Q: What does r2SCAN+U give for rhombohedral IrCrF6 (R-3, rhombohedral)?
A: The energy above hull is 10 meV/atom, the density is 6.29 g/cm³ and the formation energy with spin-orbit coupling is -2.304 eV/atom.